Computed values

crystal, space group, method, remark, result
Fe3Co10Mn, P3m1, DFT (PBEsol), another spin order may be lower, total magnetic moment 19.36 μB per formula unit
Ag2ZnSiTe4, I-42m, DFT (r2SCAN), -, total magnetic moment 0.00 μB per formula unit
nickelous oxide, R3̄m, PBEsol+U, -, magnetic moment 0.00 μB per formula unit
Co10Ge3O16, R-3m, DFT (r2SCAN), the magnetic order is undecided, total magnetic moment 12.00 μB/formula unit
Y3ZrO6, P21/m, DFT (r2SCAN), -, total spin moment per formula unit 0.00 μB
silver nickel vanadium sulfide AgNi₂VS₄, P4̄2m, PBEsol+SOC, other calculations of this phase find no net moment, magnetic moment 1.62 μB per formula unit
TaWB, P4/mbm, DFT (r2SCAN), -, magnetic moment 0.00 μB per formula unit
strontium uranium plutonium nitride Sr₃U₂PuN₆, C2/m, DFT (r2SCAN), -, total magnetic moment 7.88 μB per formula unit
Cu₃O₅B, P2₁/c, r2SCAN+U+rVV10, -, net magnetic moment 0.00 μB per formula unit
sodium tetrachloroberyllate, Pmn2₁, DFT (r2SCAN), -, net magnetic moment 0.00 μB per formula unit
CuAgBr2Cl2, C2, DFT (LDA), not the ground state, net moment per formula unit 0.00 μB
scandium iron silicide Sc₃Fe₂Si₃, Cmcm, DFT (PBE), -, total magnetic moment 0.00 μB per formula unit
Bi₄Na₃O₄Cl₇, I4/mmm, r2SCAN+rVV10, -, total spin moment 0.00 μB/formula unit
lead palladium selenide Pb₄PdSe₄, P4̄3m, r2SCAN+rVV10, -, total spin moment 0.00 μB per formula unit
intermetallic Pt₂FeCo, Imm2, DFT (PBEsol), -, total moment μ_tot 5.50 μB per formula unit
caesium silver bismuth chloride double perovskite, -, HSE06+D3, -, net magnetic moment 0.00 μB per formula unit